According to r2SCAN+rVV10, BeCs₄Sb₂ in #166 has a formation energy of -0.5 eV per atom. At the r2SCAN+rVV10 level, AcYCF₂ in #156 shows a cell volume per atom of 17 Å3/atom. According to DFT (PBEsol), VZrTiC₂ in #160 has a near-Fermi-level density of states (DOS, window half-width ≈ 0.2 eV) of 0.622 states/eV per atom, an isotropic shear modulus μ (Hill approximation) of 71.17 GPa, an aggregate Young's modulus Y (VRH) of 186.8 GPa, a C11 of 358.6 GPa, a C12 of 61.23 GPa and a C13 of 87.35 GPa. When AlAs (F-43m) is measured, a = 5.661 Å (zincblende, 298 K) and the density is 3.729 g/cm³ (300 K). According to DFT (PBEsol), B3 AlAs has a cell parameter a of 5.674 angstrom, a D_calc of 3.706 g/cm³, a nearest-neighbor distance averaged over all atoms of 2.457 angstrom, a shortest Al–X distance (X in the first shell) of 2.457 angstrom and a maximum first-shell Al–neighbour separation r_max of 2.457 angstrom.